[OFR2] MgAgInSn [Cm]: unit-cell volume = 187.6 Å³, number of formula units Z = 2
[DFT (PBEsol)] SiC [Imm2, orthorhombic]: conventional cell volume (12 atoms) = 126.8 Å³
[CHGNet 0.3.0 (machine-learned potential)] CsCl-type YCu: unit-cell volume (2 atoms) = 41.69 Å³
[PET-OMat-S (machine-learned potential)] Ta2VC3 [I4/mmm, tetragonal]: unit cell volume = 127.7 Å³, number of atoms in the cell = 12
[r2SCAN meta-GGA] Ti4CuC3 [P63/mmc]: unit cell volume = 184.6 Å³, number of formula units Z = 2, volume per atom = 11.54 Å³
[DFT (PBEsol)] SnC [R3m, rhombohedral]: unit cell volume (hexagonal axes) = 2771 Å³, number of atoms in the cell = 174
[r2SCAN meta-GGA] ordered Mg0.75Zn0.25O [I4/mmm, tetragonal]: cell volume V = 150.4 Å³, number of atoms in the cell = 16
[PET-OMAD-S (machine-learned potential)] Hg5SSe2Te2 [R3m, rhombohedral]: unit cell volume (hexagonal axes) = 910.5 Å³, number of atoms in the cell = 30
[DFT-LDA] SnGe12Si3 [P3m1]: cell volume V = 358.1 Å³, number of formula units Z = 1
[DFT (PBEsol)] Sn2F3Cl [Cmcm, orthorhombic] (remark: doubtful: two programs disagree under PBEsol): volume of the unit cell = 500.1 Å³, number of atoms in the cell = 24, volume per atom = 20.84 Å³
[DFT (PBEsol)] HfWNb2O8 [Pmmm, orthorhombic]: cell volume (Z = 1) = 140.5 Å³
[r2SCAN+rVV10] Ag3AsSe3 [R3c]: volume of the unit cell (hexagonal axes) = 963.5 Å³, number of formula units Z = 6
[r2SCAN meta-GGA] NaSc(CO3)2 [R-3, rhombohedral]: cell volume (hexagonal axes, 30 atoms) = 330.9 Å³
[r2SCAN meta-GGA] Hf5TiSi6 [C2, monoclinic]: volume of the conventional unit cell = 397.5 Å³, number of formula units Z = 2
[MS1] Ti4AuAsN2 [P-6m2, hexagonal]: unit cell volume (Z = 1) = 104.5 Å³
[optB88-vdW] γ-TiCu [P4/nmm, tetragonal]: unit-cell volume = 57.16 Å³, number of atoms in the cell = 4